Simulation summary

- SnIrSe [P21/c]: PBE net magnetization 0.0 μB per atom
- AgMgVO4 [Pnma]: r2SCANh net magnetization 0.0 μB per atom
- Rh6Ir4Pt [C2/m]: r2SCAN net magnetization 0.0 μB per atom
- CdSnP<sub>2</sub>Se<sub>6</sub> [P2<sub>1</sub>]: r2SCAN net magnetization 0.0 μB per atom